Computed values

SrNi4Sn2 in I4/mcm | r²SCAN+rVV10, for its lowest face | E_surf: 1.33 J m-2 | WF: 3.93 eV